Calculated properties

orthorhombic Li8Nd7Ge10 (lithium neodymium germanide) (Cmmm, no. 65) was studied in r²SCAN, where its spectral reflectance R(λ) at 450 nm equals 46 %, its spectral reflectance R(λ) at 550 nm equals 47 %, its spectral reflectance R(λ) at 633 nm equals 47 % and its spectral reflectance R(λ) at 650 nm equals 46 %. rhombohedral Ti3TaTe8 (titanium tantalum telluride) (R-3m, no. 166) was studied in r2SCAN+rVV10, where its spectral reflectance R(λ) at 450 nm equals 32 %, its spectral reflectance R(λ) at 550 nm equals 32 %, its spectral reflectance R(λ) at 633 nm equals 27 % and its spectral reflectance R(λ) at 650 nm equals 28 %.